## CoPt2Cu [P4/mmm]
GGA-PBEsol results
C12: 122.0 GPa
C13: 190.6 GPa
C33: 301.6 GPa
C44: 125.4 GPa
maximum spin magnetic moment on a single atom: 1.928 μB
orbital moment m_orb of the most strongly magnetic element: 0.055 μB